Simulation summary

Within DFT-r2SCAN, BaSc2O4 (barium scandium oxide) (Pnma, No. 62) is found to have a second-order elastic constant C44 of 75.1 GPa, a second-order elastic constant C55 of 81.3 GPa and a second-order elastic constant C66 of 72.1 GPa.
Within DFT-r2SCAN, Ba3Cu2Al2F16 (P21) is found to have a nearest-neighbour bond length d(Al–F) of 1.77 Å, a nearest-neighbour bond length d(Cu–F) of 1.85 Å and a nearest-neighbour bond length d(Ba–F) of 2.61 Å.
Y8GaGe3Te4 (R-3m) was studied in r2SCAN+rVV10, where its Te 5p PDOS at EF (states/eV/Te atom) equals 0.082.
Ca2YNpO6 (R3) was studied in r2SCAN shifted to the HSE06 gap, where its refractive index extrapolated to infinite wavelength equals 1.92, its high-frequency dielectric constant equals 3.70, its n at 589 nm equals 1.96, its long-wavelength birefringence equals 0.019, its refractive-index anisotropy at 589 nm equals 0.019 and its Abbe number Vd equals 33.
Within DFT-r2SCAN, Ba2GeSiZn2 (P-6m2, No. 187) is found to have a mean Bader atomic volume of barium of 28.6 Å³, a mean Bader atomic volume of zinc of 21.4 Å³, a mean Bader atomic volume of germanium of 32.1 Å³ and a mean Bader atomic volume of silicon of 31.5 Å³.
FrAuS (Cmcm) was studied in PET-MAD-S 1.6+D3(BJ) (machine-learned potential) (remark: doubtful: it relaxed to a cell whose proportions differ from the given one's by over 8%), where its E_f equals -0.8 eV atom⁻¹.
intermetallic HfZrCoIr (F-43m, No. 216) was studied in DFT-r2SCAN, where its number of electrons in occupied 5d states per Hf atom equals 3.0, its centroid of the occupied Hf 5d PDOS (EF = 0) equals -3.09 eV, its number of electrons in occupied 4d states per Zr atom equals 3.1, its centroid of the occupied Zr 4d PDOS (EF = 0) equals -3.04 eV, its number of electrons in occupied 3d states per Co atom equals 7.7 and its centroid of the occupied Co 3d PDOS (EF = 0) equals -2.68 eV.
V2CrSi6 (vanadium chromium silicide) (C222, No. 21) was studied in revTPSS (remark: doubtful: it includes the strain energy of another functional's geometry), where its E_f equals -0.6 eV atom⁻¹.
Within DFT-r2SCAN, Rb2TeF8 (Imm2) is found to have a hull distance of 0.0 meV/atom, a crystal binding energy relative to isolated atoms of 3.45 eV atom⁻¹, a density ρ of 4.02 g cm⁻³ and a ΔEf with SOC of -2.464 eV atom⁻¹.
Within HSE06 + spin-orbit coupling, n-type carriers in strontium dialuminate (C2/c, No. 15) is found to have a S at carrier concentration 1e+18 cm⁻³ and T = 600 K of -475 μV K⁻¹, a S at carrier concentration 1e+19 cm⁻³ and T = 600 K of -280 μV K⁻¹ and a S at carrier concentration 1e+20 cm⁻³ and T = 600 K of -111 μV K⁻¹.
Sc5Ni4Ga (P4/mmm) was studied in DFT-r2SCAN, where its number of electrons in occupied 3d states per Sc atom equals 1.9, its centroid of the occupied Sc 3d PDOS (EF = 0) equals -2.15 eV, its number of electrons in occupied 3d states per Ni atom equals 8.9, its centroid of the occupied Ni 3d PDOS (EF = 0) equals -2.09 eV, its number of electrons in occupied 4s states per Ga atom equals 1.2 and its centroid of the occupied Ga 4s PDOS (EF = 0) equals -6.57 eV.
Li3ScRh2O6 (lithium scandium rhodium oxide) (C2/m, No. 12) was studied in DFT-r2SCAN, where its second-order elastic constant C11 equals 196 GPa, its second-order elastic constant C12 equals 88.8 GPa, its second-order elastic constant C13 equals 90.1 GPa, its second-order elastic constant C22 equals 302 GPa, its second-order elastic constant C23 equals 54.6 GPa and its second-order elastic constant C33 equals 190 GPa.
Hf4ZnSnC2 (hafnium zinc tin carbide) (P-6m2, No. 187) was studied in DFT-r2SCAN, where its Hf 5d PDOS at EF (states/eV/Hf atom) equals 0.45, its Zn 3d PDOS at EF (states/eV/Zn atom) equals 0.011, its Sn 5s PDOS at EF (states/eV/Sn atom) equals 0.011, its Sn 5p PDOS at EF (states/eV/Sn atom) equals 0.085 and its C 2p PDOS at EF (states/eV/C atom) equals 0.057.
Gd3CdAlS7 (gadolinium cadmium aluminum sulfide) (P6_3, No. 173) was studied in DFT-r2SCAN, where its number of electrons in occupied 3p states per S atom equals 4.8 and its occupied S 3p band center relative to the valence band maximum equals -1.98 eV.
Al4Po2Se3 (C2/m, No. 12) was studied in PET-MAD-S 1.6 (machine-learned potential), where its lowest ω_opt(Γ) (< 0 if imaginary) equals 32.85 cm⁻¹.
Ba2HfS4 (barium hafnium sulfide) (Pnma, No. 62) was studied in r2SCAN+rVV10 shifted to the HSE06 gap, where its index of refraction for a-polarized light (589 nm) equals 2.39, its refractive index along the b axis at 589 nm equals 2.35 and its refractive index for 589 nm light polarised parallel to the c-axis equals 2.30.
Within DFT-r2SCAN, Ni7Si (nickel silicide) (Fm-3m, No. 225) is found to have a G of 105 GPa, a modulus of elasticity of 272 GPa, a Poisson's ratio σ of 0.30, a density ρ of 8.68 g cm⁻³, a hydrostatic bulk modulus of 224 GPa and a universal anisotropy index A^U of 0.67.
Within N12, Cd3Hg2S4Te (Imm2) (at 1 GPa) is found to have a lowest ω_opt(Γ) (< 0 if imaginary) of 25.41 cm⁻¹.
zircon-type HfSiO4 (100) deposited on hexagonal InGaO3 (0001) was studied in r2SCAN+rVV10, where its work per unit area to separate the interface into two free surfaces equals 1.15 J m⁻², its d_min (film–substrate) equals 2.12 Å and its interface dipole potential equals 1.53 eV.
Within DFT-PBEsol, intermetallic TaFeRu2 (Fm-3m, No. 225) is found to have an intrinsic resistivity at 300 K of 16 micro-ohm cm.
Within DFT-r2SCAN, V14MoRu (P4/mmm) is found to have a V 3d PDOS at EF (states/eV/V atom) of 1.26, a Mo 4d PDOS at EF (states/eV/Mo atom) of 0.50 and a Ru 4d PDOS at EF (states/eV/Ru atom) of 0.30.
Within r2SCAN+U, EuCo2(AsO4)2 (R-3) is found to have an E_f of -1.8 eV atom⁻¹.
Ba2NpTaO6 (barium neptunium tantalum oxide) (C2/m, No. 12) was studied in r2SCAN+U, where its average volume per atom equals 16 Å³/atom.
Cu2O6SeSi (P-1, No. 2) was studied in r2SCAN+rVV10 (remark: the magnetic order is undecided), where its largest atomic magnetic moment equals 0.68 μB, its saturation magnetic polarisation Js equals 0.00 T and its lowest energy among non-FM spin configurations, referenced to FM equals -24 meV per magnetic atom.
Within r2SCAN+U, CrIrF6 (chromium iridium fluoride) (R-3, No. 148) (temperature: 300 K) is found to have a heat-carrier mean free path (median) of 50 nm, a median group speed of heat-conducting phonon modes of 3.4 km/s and a median phonon lifetime (heat-carrying modes) of 15 ps.
Within r2SCAN+rVV10, NdYNBr3 (C2/m) is found to have an E_f of -2.1 eV atom⁻¹.
Within r2SCAN+rVV10, RbAgPuTe3 (rubidium silver plutonium telluride) (Cmcm, No. 63) is found to have a hull distance of 10 meV/atom, a crystal binding energy relative to isolated atoms of 3.55 eV atom⁻¹, a density ρ of 6.72 g cm⁻³ and a ΔEf with SOC of -1.012 eV atom⁻¹.
Within DFT-r2SCAN, NbCo2Al3 (P4/mmm) is found to have a unit-cell parameter a of 2.837 Å, a lattice parameter c of 9.698 Å, a density ρ of 6.206 g cm⁻³, an average nearest-neighbour interatomic distance of 2.511 Å and an average distance between Nb and its 12 nearest neighbours of 2.850 Å.
NaNdO2 (sodium neodymium oxide) (I4_1/amd, No. 141) (temperature: 600 K) was studied in DFT-r2SCAN, where its third- to second-order force ratio F3/F2 in percent at classical thermal displacements equals 25, its percent 4-phonon contribution to τ⁻¹ of heat-carrying phonons equals 28 and its 100 × κC/(κP + κC) equals 17.
Fr4P2S6 (C2/m, No. 12) was studied in r2SCAN+rVV10, where its hull distance equals 44 meV/atom, its density ρ equals 4.23 g cm⁻³ and its ΔEf with SOC equals -1.046 eV atom⁻¹.
La migration by the interstitial mechanism in La5Nb2O12 (C2/m) (charge: 3, path: the easiest) was studied in HSE06 on a learned potential's paths, where its diffusion barrier equals 1.93 eV.
Na3AgH4 (sodium silver hydride) (Pmn2_1, No. 31) was studied in DFT-r2SCAN, where its E_f equals -0.2 eV atom⁻¹.